Simulation summary

| formula | symmetry | case | theory | remark | result | lab value |
|---|---|---|---|---|---|---|
| rock-salt AlN | - | - | r2SCAN | - | density ρ 4.14 g/cm^3; energy relative to competing phases 169 meV atom⁻¹; crystal binding energy relative to isolated atoms 5.65 eV per atom | AlN (P63mc): cohesive energy 267 kcal/mol (four-coordinate structure); AlN (point group 6mm, P63mc): density 3.26 g/cm³ |
| PtSeS | P3m1 | - | r²SCAN+rVV10 | may be too low, without LO-TO splitting | high-frequency edge of the phonon DOS 325 cm⁻¹ | - |
| CdAl4As4Se | R3m | - | r2SCAN | - | E_above_hull 11 meV atom⁻¹; crystal binding energy relative to isolated atoms 3.59 eV per atom; density ρ 4.17 g/cm^3 | - |
| I4_1/amd hafnium silicate (100) on top of Fm-3m calcium fluoride (111) | - | - | r²SCAN+rVV10 with HSE06 band edges | - | band offset VBM(HfSiO4) − VBM(CaF2) 1.22 eV; band offset CBM(HfSiO4) − CBM(CaF2) -0.98 eV | - |
| AgAsSeO6 | P312 | - | r2SCAN | - | formation energy from the elements -0.77 eV per atom | - |
| Pt2PuSi2 | P4/nmm | - | r2SCAN | - | Pu 6d electron count per atom (filled states) 2.6; centre of gravity of the occupied Pu 6d states with respect to the Fermi energy -3.65 eV; Pu 5f electron count per atom (filled states) 5.3; centre of gravity of the occupied Pu 5f states with respect to the Fermi energy -1.13 eV; Pt 5d electron count per atom (filled states) 8.9; centre of gravity of the occupied Pt 5d states with respect to the Fermi energy -4.47 eV | - |
| Zn2Au4Cu5 | P2/m | - | r2SCAN | - | DOS at the Fermi level (SOC included) 0.29 per eV per atom | - |
| Cd4SnSe5 | C2/m | - | LDA | - | DOS within ~0.4 eV of EF 0.143 states/eV per atom | - |
| glassy Si0.4N0.4O0.2 | - | vacant O site | HSE06 | this method failed its lab check in oxides; a learned potential made the glass | standard deviation of the thermodynamic transition level ε(+2/+1) with respect to the VBM, over sites 0.90 eV; standard deviation of the thermodynamic transition level ε(+1/0) with respect to the VBM, over sites 0.62 eV; standard deviation of the thermodynamic transition level ε(+2/0) with respect to the VBM, over sites 0.65 eV | - |
| In2MgGeN4 | I-42m | - | r2SCAN | - | square root of the per-axis mean-square displacement (MSD) of Mg at 298 K 0.075 angstrom; square root of the per-axis mean-square displacement (MSD) of In at 298 K 0.068 angstrom; square root of the per-axis mean-square displacement (MSD) of Ge at 298 K 0.060 angstrom; square root of the per-axis mean-square displacement (MSD) of N at 298 K 0.072 angstrom | - |
| Ti2V2Rh | I4/mmm | - | r2SCAN | - | density of states at the Fermi level 0.84 per eV per atom | - |
| Cu4Mg5 | C2/m | - | r2SCAN | - | real permittivity ε′ at 633 nm -15; imaginary dielectric function ε2(633 nm) 22 | - |
| In2AlGa3N6 | P1 | - | SOGGA11 | - | V/N 12.5 Å³/atom | - |
| Zn4Ag2Sc3 | C2/m | - | r2SCAN | - | nearest-neighbour spacing d(Zn–Zn) 2.48 angstrom; shortest Ag–Zn distance 2.59 angstrom; shortest Sc–Zn distance 2.96 angstrom | - |
| P-4m2 AlGaAs2(100) [zincblende (110)] on top of Ama2 Sr2SnS4(010) | - | - | r²SCAN+rVV10 with HSE06 band edges | - | band offset VBM(AlGaAs2) − VBM(Sr2SnS4) 2.13 eV; band offset CBM(AlGaAs2) − CBM(Sr2SnS4) 0.29 eV | - |
| TaAgO3 | R-3c | neutral vacant O site | r2SCAN | - | vacancy-induced change in total magnetic moment 0.00 Bohr magnetons | - |
| Sr6FeIr2O12 | C2/m | (110) surface, ending in O over Sr, O, IrO, O, Sr, O, Sr, O and IrO | r2SCAN | - | E_vac − EF 3.94 eV | - |
| CoCl2 | I-42d | - | r²SCAN+U+rVV10 | - | formation energy from the elements -0.99 eV per atom | CoCl2 (R-3m): formation enthalpy -77.8 kcal/mol (298 K) |
| ZnNi2GdCa | Imm2 | - | r2SCAN | - | Vzz at the Ca nucleus -1.70 ×10²¹ V/m²; EFG asymmetry (Ca) 0.55; abs(CQ) for Ca 1.68 MHz; Ca NQR frequency ν_NQR (highest line) 0.349 MHz; Vzz at the Gd nucleus 12.4 ×10²¹ V/m²; EFG asymmetry (Gd) 0.42 | - |
| PbGeBr4 | C2/m | - | DD-r²SCANH | - | calculated VBM–CBM gap 3.56 eV | - |
| Ba4Hg3In | I4/mmm | - | r2SCAN | - | Vzz at the Ba nucleus -2.54 ×10²¹ V/m²; EFG asymmetry (Ba) 0.61; abs(CQ) for Ba 14.5 MHz; Ba NQR frequency ν_NQR (highest line) 7.68 MHz | - |
| MnNaI3 | P2_1/m | - | HSE06 | - | largest sphere-integrated Mn moment magnitude 4.61 Bohr magnetons | - |
| RbScSe2 | R-3m | - | PBEsol | - | maximum zone-centre phonon frequency ω_max of the modelled cell 270.3 cm⁻¹ | - |
| Cd3Se2S | Cc | N-on-S substitution, growth conditions giving the lowest defect formation energy | r²SCAN+rVV10 with HSE06 band edges | - | defect formation energy at mid-gap 2.89 eV | - |
| D019 SnMn3(10-11) slab | - | outermost layer 2 Mn, subsurface MnSn | r2SCAN | - | E_vac − EF 3.98 eV | - |
| Ga4Cu2NiSr | R-3m | - | r2SCAN | - | real permittivity ε′ at 633 nm -3.6; imaginary dielectric function ε2(633 nm) 12 | - |
| P-3m1 lanthanum oxyselenide (0001) on a P2_1/m hafnium trisulfide (001) substrate | - | - | r²SCAN+rVV10 | - | interface separation energy 0.406 J/m2; minimum distance across the interface d_min 3.31 angstrom; interface dipole (ID) -0.0617 eV | - |
| Mo3RbTe3 | P6_3/m | - | r²SCAN+rVV10 | - | DOS at the Fermi level (SOC included) 0.12 per eV per atom | - |
| C9H13N5O3 | P-1 | - | r²SCAN+rVV10 | - | E_above_hull 132 meV atom⁻¹; crystal binding energy relative to isolated atoms 4.75 eV per atom; density ρ 1.56 g/cm^3 | - |
| GaMn3Nb2 | P6_3/mmc | - | r2SCAN | - | shear modulus G 100 GPa; Young's modulus 233 GPa | - |
| Pd2PrGe | Pnma | - | r2SCAN | - | V/N 19.4 Å³/atom | - |
| HgCu2SiSe2S2 | Fmm2 | - | r2SCAN | - | conduction-band effective mass 0.17 m₀ | - |